DFT results

r²SCAN+rVV10 gives LiCoO₂ (101̄4) grown on Si (110), coincidence cell 2 a work of separation of 1.87 J/m², a shortest distance across of 1.72 Å and an interface dipole of -1.27 eV.
r²SCAN+rVV10 predicts that Cu (100) grown on BaSe (100) (remark: this method failed a lab check: work of separation) has a work of separation of 0.917 J/m².
r²SCAN+rVV10 predicts that the PtCoO₂ (011̄2)–Cr (110) interface (remark: this method failed its lab check) has a work of separation of 3.48 J/m², a work of adhesion (at most twice the metal's surface energy) of 3.48 J/m² and a contact angle of 84 degrees.
r²SCAN+rVV10 gives AgAlTe₂ (110) grown on CrSi₂ (101̄0) a work of separation of 1.68 J/m², a shortest distance across of 2.51 Å and an interface dipole of 0.881 eV.
r²SCAN+rVV10 gives RhTe (101̄0) grown on Al₅C₃N (0001) (remark: this method failed a lab check: work of separation) a work of separation of 0.421 J/m².
r²SCAN+rVV10 gives TiH₂ (101) grown on GdVO₄ (110) (remark: this method failed a lab check: work of separation) a work of separation of 1.11 J/m².
r²SCAN+rVV10 predicts that YCo₅ (0001) grown on Mg₂Si (111) (remark: this method failed a lab check: work of separation) has a work of separation of 2.42 J/m².
r²SCAN+rVV10 predicts that the TiSi-terminated Ti₅Si₃ (0001)–Ti (0001) interface has a work of separation of 4.43 J/m², a work of adhesion (at most twice the metal's surface energy) of 4.43 J/m² and a spacing of 2.08 Å.
r²SCAN+rVV10 predicts that LaSe (100) grown on cubic TaN (100) has a work of separation of 1.25 J/m², a shortest distance across of 2.54 Å and a contact potential of -0.776 eV.
r²SCAN+rVV10 gives P-43m Cu3VSe4(110) on P63/mmc LiO(11-20) a work of separation of 0.877 J/m², a shortest distance across of 1.92 Å and an interface dipole of 0.676 eV.
r²SCAN+rVV10 predicts that CaTe (100) grown on PbSe (100) has a work of separation of 0.832 J/m² and a shortest distance across of 3.00 Å.
r²SCAN+rVV10 predicts that the Si-terminated V₃Si (111)–Al₃Sc (111) interface has a work of separation of 2.82 J/m², a work of adhesion (at most twice the metal's surface energy) of 2.82 J/m², a contact angle of 28 degrees and a spacing of 1.61 Å.
r²SCAN+rVV10 predicts that Amm2 La4O4Se3(100) on P63/mmc SrAgP(10-10) has a work of separation of 0.62 J/m², a shortest distance across of 2.20 Å and an interface dipole of 0.01 eV.
r²SCAN+rVV10 predicts that the Pt₂Si (112)–Al (111) interface (remark: this method failed its lab check) has a work of separation of 2.86 J/m², a work of adhesion (at most twice the metal's surface energy) of 2.06 J/m² and a contact angle of 0 degrees.
r²SCAN+rVV10 predicts that the Si-terminated Mo₃Si (110)–Ni (111) interface (remark: this method failed its lab check) has a work of separation of 4.05 J/m², a work of adhesion (at most twice the metal's surface energy) of 4.05 J/m² and a contact angle of 50 degrees.
r²SCAN+rVV10 gives F-43m ZnSe(110) on I-42d CuGaSe2(101), fit 2 a work of separation of 0.331 J/m², a shortest distance across of 2.32 Å and an interface dipole of 0.0383 eV.
r²SCAN+rVV10 predicts that Cmc21 Bi2GeO5(100) on Cmcm La3TaO7(100) has a work of separation of 1.53 J/m² and a shortest distance across of 2.17 Å.
r²SCAN+rVV10 gives RuAl₂ (111) grown on MnTiO₃ (0001) a work of separation of 1.79 J/m², a shortest distance across of 1.86 Å and an interface dipole of 1.63 eV.
r²SCAN+rVV10 predicts that TiIr₃ (100) grown on LiAlGe (100) (remark: this method failed a lab check: work of separation) has a work of separation of 3.74 J/m².
r²SCAN+rVV10 gives Re(0001) on TaC(001) (rock salt structure) a work of separation of 3.70 J/m², a work of adhesion (at most twice the metal's surface energy) of 3.70 J/m², a contact angle of 81.1 degrees and a spacing of 1.64 Å.
r²SCAN+rVV10 gives WSe₂ (0001) grown on AlGaAs₂ (112) [zincblende (110)] a work of separation of 0.259 J/m², a shortest distance across of 3.54 Å and an interface dipole of -0.0324 eV.
r²SCAN+rVV10 gives TiSi (001) grown on Pt₃Ge₂ (001) a work of separation of 2.54 J/m², a shortest distance across of 2.33 Å and a contact potential of -0.93 eV.
r²SCAN+rVV10 predicts that NbRu (101) grown on PbBrF (001) (remark: this method failed a lab check: work of separation) has a work of separation of 0.784 J/m².
r²SCAN+rVV10 predicts that ZnGa₂O₄ (110) grown on AlSb (110) has a work of separation of 1.51 J/m², a shortest distance across of 1.79 Å and an interface dipole of 0.02 eV.